Cd2TeSe (P3m1) by r2SCAN+rVV10 shifted to the HSE06 gap => calculated onset above band gap 0.10 eV, onset of direct absorption at 10 per μm 3.00 eV, direct absorption at 589 nm 3.8 per μm, efficiency of an ideal solar cell 0.5 μm thick by direct absorption 28.0 %